First-principles data

Calculations on potassium thiocyanate (Cm) with HSE06 hybrid DFT yield a calculated E_g^dir of 5.77 eV. With r2SCAN meta-GGA, we obtain for Li2AgF4 (I4/mmm) a calculated E_g^dir of 0.41 eV. With r²SCANh, we obtain for LuZr2O5F (Imm2) a calculated E_g^dir of 5.42 eV, a theoretical density of 7.34 g/cm³ and an E_hull (compound itself excluded from the hull) of 59 meV atom⁻¹. Calculations on HgGaBSe₄ (I4̄) with r²SCAN+rVV10 yield a calculated E_g^dir of 1.48 eV. With HSE06 hybrid DFT, we obtain for magnesium tetraborate (R3̄) a calculated E_g^dir of 7.55 eV. With r2SCAN meta-GGA, we obtain for InGaTe₂ (Cmc2₁) a calculated E_g^dir of 1.00 eV. With HSE06 hybrid DFT, we obtain for CsGeIBr₂ (Amm2) a calculated E_g^dir of 1.12 eV and a calculated SOC-corrected band gap of 1.06 eV. With HSE06 hybrid DFT, we obtain for SbAsO₄ (P2₁/m) a calculated E_g^dir of 4.93 eV.